{"formula": "rhombohedral Sb4Te3", "sg": "R-3m", "xc": "rev-vdW-DF2", "unit-cell volume (hexagonal axes, Z = 3) [Å³]": 678.9}